* tetragonal SnNi9Cr2 in P4/mmm: r2SCAN imaginary part of the interband dielectric function at 0.5 eV 93, imaginary part of the interband dielectric function at 0.75 eV 53, imaginary part of the interband dielectric function at 1 eV 54, imaginary part of the interband dielectric function at 1.25 eV 45, imaginary part of the interband dielectric function at 1.5 eV 44, imaginary part of the interband dielectric function at 2 eV 28